Simulation summary

Formula, Symmetry, System, Functional, Remark, Result
Al₅Cu₃NiIr, "P4mm, no. 99", -, r²SCAN, doubtful, longitudinal wave velocity of the polycrystalline aggregate 5.700 km/s; v_t (polycrystal) 2.856 km/s; θ_D^el 407.9 K
Bi₂S₂.₂₅Se₀.₇₅, "Pnma, no. 62", configurationally random alloy, HSE, -, computed energy gap including spin-orbit interaction 1.40 eV; computed minimum direct energy gap 1.95 eV; computed band gap bowing parameter 0.19 eV
Cm₃Re₂O₁₀, "C2/m, no. 12", -, r²SCAN, -, b-axis hole effective mass 0.94 m_e; hole mass along the a-axis 6.5 m_e
Ag₂GeF₆, "P2₁/c, no. 14", -, r²SCAN, -, energy above the convex hull 0.0 meV/atom; E_coh per atom 3.71 eV/atom; density 5.57 g/cm³